Simulation summary

PdAuSn intermetallic (R3m, #160)
functional: PBEsol+DMFT
Sommerfeld parameter γ: 2.832 mJ/(mol K²)

platinum palladium antimonide (PtPdSb$_4$) (R-3m, #166)
functional: PBEsol+DMFT
Sommerfeld parameter γ: 3.432 mJ/(mol K²)

LaCoGe (P4/nmm), -2.25% biaxial strain in the (001) plane
functional: PBEsol+DMFT
Sommerfeld parameter γ: 10.191 mJ/(mol K²)

Rh$_2$PdZn$_3$ intermetallic (P4/mmm, #123)
functional: PBEsol+DMFT
Sommerfeld parameter γ: 5.778 mJ/(mol K²)

barium manganese cobalt phosphide (BaMnCoP$_2$) (I-4m2, #119)
functional: PBEsol+DMFT
Sommerfeld parameter γ: 8.695 mJ/(mol K²)

NiS2 (R-3m)
functional: PBEsol+DMFT
Sommerfeld parameter γ: 4.866 mJ/(mol K²)

Ti$_2$CoAl$_5$ intermetallic (P4/mmm, #123), under 4.5 GPa pressure
functional: PBEsol+DMFT
Sommerfeld parameter γ: 19.360 mJ/(mol K²)

NiCoAl$_2$ intermetallic (P4/mmm, #123)
functional: PBEsol+DMFT
Sommerfeld parameter γ: 9.700 mJ/(mol K²)